## LaSe2 (P21/c), P on Se's site, site 4e at 0.5 0.68 0.38
r²SCAN+rVV10 with HSE06 band edges results
(0/-1) thermodynamic transition level above the valence band edge: 0.01 eV
(0/-1) thermodynamic transition level below the conduction band edge: 0.67 eV

## molybdenite (moly disulfide) (P63/mmc), interstitial Al
hybrid DFT (HSE06) results
remark: further charges may be stable
(+3/+2) thermodynamic transition level above the valence band edge: 0.15 eV
(+3/+2) thermodynamic transition level below the conduction band edge: 1.30 eV
(+2/+1) thermodynamic transition level above the valence band edge: 0.47 eV
(+2/+1) thermodynamic transition level below the conduction band edge: 0.99 eV
(+1/0) thermodynamic transition level above the valence band edge: 1.36 eV
(+1/0) thermodynamic transition level below the conduction band edge: 0.09 eV